Zn4Zr5Sc [P4/mmm, tetragonal] / r²SCAN (remark: metallic, and in good metals electrons carry most of the heat) / B/G ratio 2.16 / v_l 5.02 km s⁻¹ / transverse wave speed c_T 2.69 km s⁻¹ / average sound velocity 3.00 km s⁻¹ / Debye temperature 332 K / glass limit of κ_lat 0.80 W m⁻¹ K⁻¹
BaTi2O5 [C2] / r²SCAN (remark: signs depend on the cell's orientation) / piezoelectric matrix element d14 (strain-charge form) -1.7 pC/N / piezoelectric matrix element d16 (strain-charge form) -1.4 pC/N / piezoelectric matrix element d21 (strain-charge form) 1.8 pC/N / piezoelectric matrix element d22 (strain-charge form) -9.9 pC/N / piezoelectric matrix element d23 (strain-charge form) 4.2 pC/N / piezoelectric matrix element d25 (strain-charge form) -1.9 pC/N
AlSbO4 [Cmmm, orthorhombic] / r²SCAN / r2SCAN full-QHA average linear CTE at room temperature 4.6 ×10⁻⁶ K⁻¹ / percentage of the positive CTE contribution offset by negative-Grüneisen modes at room temperature (r2SCAN) 1 %
Er2DyLi3S6 [C2/m, monoclinic] / r2SCAN shifted to the HSE06 gap / static refractive index n(0) 2.32 / high-frequency dielectric constant 5.39 / refractive index n (λ = 589 nm) 2.43 / Δn (long-wavelength limit) 0.096 / Δn at 589 nm 0.117 / Abbe number (ν_d) 16
Zr3Hf2N4 [C2/m, monoclinic] / r²SCAN / shear modulus of elasticity 120 GPa / Young modulus 305 GPa
Cu3Mg2P [R-3m, rhombohedral] / HISS / average DOS within approximately ±0.2 eV of the Fermi level 0.225 states/eV per atom
MoCrS4 [P-6m2, hexagonal] / r2SCAN+rVV10 / average on-site harmonic force constant for chromium 269 N/m / average on-site harmonic force constant for molybdenum 430 N/m / average on-site harmonic force constant for sulfur 188 N/m
film of orthorhombic BaB2Se6 (001) on cubic InSb (110) / r2SCAN+rVV10 / work of separation W_sep 0.32 J/m^2 / shortest interatomic distance across the interface 2.66 Å / dipole-induced potential shift at the interface 0.44 eV
EuSeO3Br [Pnma, orthorhombic] / r²SCAN / energy above the hull (EAH) 0.0 meV/atom / cohesive energy E_c 4.25 eV/atom / density 4.89 g/cm3
MnMg6S8 [Fm-3m, cubic], temp. 300 K / r²SCAN / frequency ω at which the normalized cumulative κ_L of 100 nm grains reaches 50% 112 cm^-1 / frequency ω at which the normalized cumulative κ_L of 100 nm grains reaches 90% 253 cm^-1
Li2C2O4 [P21/c, monoclinic], n-type carriers / HSE06 with spin–orbit coupling / thermopower at 600 K for a doping level of 1e+18 cm⁻³ -770 μV/K / thermopower at 600 K for a doping level of 1e+19 cm⁻³ -572 μV/K / thermopower at 600 K for a doping level of 1e+20 cm⁻³ -373 μV/K / thermopower at 600 K for a doping level of 1e+21 cm⁻³ -177 μV/K
Sr3In2Se6O18 [R-3c, rhombohedral] / r²SCAN / energy above the hull (EAH) 0.0 meV/atom / cohesive energy E_c 4.31 eV/atom / density 4.43 g/cm3